First-principles data

NbFe₆Al₅ (No. 10) | DFT (r2SCAN) | lowest optical vibration at Γ 133 cm⁻¹ | highest vibration at Γ, without the longitudinal shift 382 cm⁻¹